Calculated properties

compound  space group  method  result
Tl2WF6  P21/c  r2SCAN+U  mean Bader basin volume (Tl) 29.9 Å³; mean Bader basin volume (W) 11.2 Å³; mean Bader basin volume (F) 16.0 Å³
Ba₄TiIr₃O₁₂  R3̄m  r²SCAN  mean Bader basin volume (Ba) 21.5 Å³; mean Bader basin volume (Ti) 7.0 Å³; mean Bader basin volume (Ir) 11.6 Å³; mean Bader basin volume (O) 11.9 Å³
Cs₄LaNp₃O₁₂  I4/mmm  r2SCAN+U  mean Bader basin volume (Cs) 28.5 Å³; mean Bader basin volume (La) 18.8 Å³; mean Bader basin volume (Np) 14.6 Å³; mean Bader basin volume (O) 14.3 Å³
Pd₄Pt₃In  C2/m  r²SCAN  mean Bader basin volume (Pd) 14.8 Å³; mean Bader basin volume (Pt) 17.1 Å³; mean Bader basin volume (In) 13.7 Å³